Compound & Symmetry & Case & Theory & Remark & Result \\
\hline
CsK2Ho(PO4)2 & P-3m1 & K on Ho's site & r2SCAN with HSE06 band edges & further charges may be stable & number of unpaired non-4f electrons (q = -1) 1; number of unpaired non-4f electrons (q = -2) 0.00 \\
neodymium hydroxide sulfate & P2$_{1}$/c & Zr-for-Nd substitution & r2SCAN with HSE06 band edges & - & number of unpaired non-4f electrons (q = +1) 0.00; number of unpaired non-4f electrons (q = 0) 1; number of unpaired non-4f electrons (q = -1) 0.00 \\
Dy$_{2}$ZnS$_{4}$ (dysprosium zinc sulfide) & Pnma & Mg-for-Dy substitution, site 4a at 0 0 0 & r2SCAN with HSE06 band edges & - & number of unpaired non-4f electrons (q = +3) 0.00; number of unpaired non-4f electrons (q = 0) 1; number of unpaired non-4f electrons (q = -1) 0.00 \\
Mg$_{2}$OSe & Pmmn & Tm-for-Mg substitution, site 2a at 0.25 0.25 0.17 & r2SCAN with HSE06 band edges & further charges may be stable & number of unpaired non-4f electrons (q = +1) 0.00; number of unpaired non-4f electrons (q = 0) 1 \\
Cu2MgSnTe4 & I-4 & Nd on Cu's site, site 2c at 0 0.5 0.25 & r2SCAN+rVV10 with HSE06 band edges & further charges may be stable & number of unpaired non-4f electrons (q = +2) 0.00; number of unpaired non-4f electrons (q = +1) 1; number of unpaired non-4f electrons (q = 0) 0.00 \\